Simulation summary

Crystal	Space group	Case	observed	Theory	Theoretical energy gap [eV]
Sr2CuO2Br2	I4/mmm	-	-	PBE0	3.45
Rh2Pt7	Fmmm	-	-	HISS	0.00
NiCoTeO6	P42nm	-	-	HSE06 hybrid DFT	0.75
Mg2CrRh9	P4/mmm	-	-	r2SCAN meta-GGA	0.00
TiRu2MoN4	P-3m1	at 6 GPa	-	BLYP	0.00
Ca3MgO	Pm-3m	-	-	WC	0.00
Sc0.1Ga0.9TaO4	P2/c	random substitutional alloy	-	HSE06 hybrid DFT	5.19
C16H10N4O2	P-1	-	-	HSE06 hybrid DFT	3.96
ScRu2	Fd-3m	-	ScRu2 (C14, P63/mmc): band gap 0 eV (a metal, no gap)	PBEsol+SOC	0.00
KNiCl3	Pm-3m	on the lattice of KHgCl3	-	HSE06 hybrid DFT	2.75
Pt2CrS6	C2/m	-	-	HSE06 hybrid DFT	0.00
Ti2Al	Pnma	-	-	HSEsol	0.00
Pb2CdBr6	P-31m	-0.5% uniaxial strain along [11-20]	-	r2SCAN+rVV10	3.17
EuNiGe2	Cmcm	-	-	r2SCAN meta-GGA	0.00
Sr3RhAmO6	R-3c	-	-	r2SCAN meta-GGA	0.68
Hg2CdSeS2	Cmc21	-	-	HSE06 hybrid DFT	0.83